Calculated properties

Crystal	Space group	Theory	Specific heat at 300 K [J/(g K)]
LaO4Y	Cm	r2SCAN meta-GGA	0.425
SrSc2S4	Pnma	r2SCAN meta-GGA	0.529